Calculations on Mg2Zn3SSe4 (space group R3m) with OFR2 yield a cell volume V (hexagonal axes) of 688.1 Å³ and a number of formula units Z of 3.
With LDA, we obtain for HoIr (space group Pm-3m) a unit cell volume of 36.92 Å³ and a number of atoms in the cell of 2.